First-principles data

r2SCAN run on CdMgS2 in R3m finished: Fröhlich coupling constant α for electrons = 0.741, polaron binding energy for electrons = 32 meV, polaronic electron mass = 0.25 m0, Frohlich coupling strength for holes = 1.57, Eb (hole polaron) = 68 meV, hole effective mass including the polaron correction = 1.3 m0
r2SCAN run on NaO2Tb in I41/amd finished: Fröhlich coupling constant α for electrons = 2.25, polaron binding energy for electrons = 139 meV, polaronic electron mass = 0.64 m0, average LO phonon energy = 60 meV
r2SCAN run on AgORb in I4/mmm finished: Fröhlich coupling constant α for electrons = 2.45, polaron binding energy for electrons = 62 meV, polaronic electron mass = 1.0 m0, average LO phonon energy = 25 meV
r2SCAN run on sodalite (Al3ClNa4O12Si3) finished: Fröhlich coupling constant α for electrons = 2.92, polaron binding energy for electrons = 172 meV, polaronic electron mass = 0.92 m0, average LO phonon energy = 57 meV
r2SCAN run on spinel GeMg2O4 finished: Fröhlich coupling constant α for electrons = 1.43, polaron binding energy for electrons = 127 meV, polaronic electron mass = 0.46 m0, Frohlich coupling strength for holes = 3.84, Eb (hole polaron) = 353 meV, hole effective mass including the polaron correction = 7.6 m0
r2SCAN run on clinopyroxene O3SiZn in C2/c finished: Fröhlich coupling constant α for electrons = 2.04, polaron binding energy for electrons = 137 meV, polaronic electron mass = 0.63 m0, Frohlich coupling strength for holes = 5.38, Eb (hole polaron) = 386 meV, average LO phonon energy = 66 meV
r2SCAN+rVV10 and r2SCAN run on Al2BaTe4 in P4/nbm finished: Fröhlich coupling constant α for electrons = 0.785, polaron binding energy for electrons = 18 meV, polaronic electron mass = 0.36 m0, average LO phonon energy = 22 meV
r2SCAN run on Hf3O8Si in P-43m finished: Fröhlich coupling constant α for electrons = 3.47, polaron binding energy for electrons = 271 meV, polaronic electron mass = 4.5 m0, Frohlich coupling strength for holes = 5.49, Eb (hole polaron) = 444 meV, average LO phonon energy = 74 meV
r2SCAN run on half-Heusler GeNiZr in F-43m finished: Fröhlich coupling constant α for electrons = 0.208, polaron binding energy for electrons = 7.2 meV, polaronic electron mass = 0.75 m0, Frohlich coupling strength for holes = 0.228, Eb (hole polaron) = 7.9 meV, hole effective mass including the polaron correction = 0.96 m0
r2SCAN run on BaCu2Se2 in Pnma finished: Fröhlich coupling constant α for electrons = 0.679, polaron binding energy for electrons = 13 meV, polaronic electron mass = 0.25 m0, Frohlich coupling strength for holes = 1.11, Eb (hole polaron) = 21 meV, hole effective mass including the polaron correction = 0.62 m0
r2SCAN run on MgS5Zn4 in P3m1 finished: Fröhlich coupling constant α for electrons = 0.611, polaron binding energy for electrons = 27 meV, polaronic electron mass = 0.24 m0, average LO phonon energy = 44 meV
r2SCAN run on La2O9Si3 in P63/m finished: Fröhlich coupling constant α for electrons = 5.05, polaron binding energy for electrons = 329 meV, polaronic electron mass = 9.0 m0, Frohlich coupling strength for holes = 6.85, average LO phonon energy = 60 meV
r2SCAN+rVV10 and r2SCAN run on CsNdS2 in P63/mmc finished: Fröhlich coupling constant α for electrons = 1.99, polaron binding energy for electrons = 67 meV, polaronic electron mass = 0.79 m0
r2SCAN run on wurtz-stannite CdLi2S4Sn finished: Fröhlich coupling constant α for electrons = 0.892, polaron binding energy for electrons = 35 meV, polaronic electron mass = 0.34 m0, Frohlich coupling strength for holes = 1.97, Eb (hole polaron) = 79 meV, hole effective mass including the polaron correction = 2.2 m0
r2SCAN+rVV10 and r2SCAN run on GeI2 in R-3m finished: Fröhlich coupling constant α for electrons = 1.82, polaron binding energy for electrons = 32 meV, polaronic electron mass = 0.48 m0, Frohlich coupling strength for holes = 3.42, Eb (hole polaron) = 64 meV, average LO phonon energy = 18 meV
r2SCAN run on tetragonal scheelite BiO4V in I41/a finished: Fröhlich coupling constant α for electrons = 3.03, polaron binding energy for electrons = 158 meV, polaronic electron mass = 2.8 m0, Frohlich coupling strength for holes = 2.92, Eb (hole polaron) = 155 meV, hole effective mass including the polaron correction = 2.6 m0
r2SCAN run on AlGaN2 in P3m1 finished: Fröhlich coupling constant α for electrons = 0.574, polaron binding energy for electrons = 58 meV, polaronic electron mass = 0.28 m0, Frohlich coupling strength for holes = 1.38, Eb (hole polaron) = 142 meV, hole effective mass including the polaron correction = 2.1 m0
r2SCAN run on AuO6Y3 in P-1 finished: Fröhlich coupling constant α for electrons = 3.77, polaron binding energy for electrons = 233 meV, polaronic electron mass = 6.4 m0, average LO phonon energy = 59 meV
r2SCAN run on AlBBaO4 in Cm finished: Fröhlich coupling constant α for electrons = 3.19, polaron binding energy for electrons = 168 meV, polaronic electron mass = 1.0 m0, Frohlich coupling strength for holes = 6.73, average LO phonon energy = 50 meV
r2SCAN run on BLaO3 in Pnma finished: Fröhlich coupling constant α for electrons = 10.1, Frohlich coupling strength for holes = 5.46, average LO phonon energy = 57 meV
r2SCAN+rVV10 and r2SCAN run on Ba3PSb in P21/c finished: Fröhlich coupling constant α for electrons = 1.72, polaron binding energy for electrons = 38 meV, polaronic electron mass = 1.5 m0, average LO phonon energy = 21 meV
r2SCAN run on AsKLi2 in Pmmn finished: Fröhlich coupling constant α for electrons = 1.19, polaron binding energy for electrons = 27 meV, polaronic electron mass = 0.33 m0, Frohlich coupling strength for holes = 2.01, Eb (hole polaron) = 45 meV, hole effective mass including the polaron correction = 0.93 m0
r2SCAN+rVV10 and r2SCAN run on In7S10 in R32 finished: Fröhlich coupling constant α for electrons = 1.28, polaron binding energy for electrons = 29 meV, polaronic electron mass = 0.36 m0, average LO phonon energy = 22 meV
r2SCAN+rVV10 and r2SCAN run on PdO2 in P-3m1 finished: Fröhlich coupling constant α for electrons = 0.279, polaron binding energy for electrons = 22 meV, polaronic electron mass = 0.83 m0, Frohlich coupling strength for holes = 0.519, Eb (hole polaron) = 40 meV, hole effective mass including the polaron correction = 2.8 m0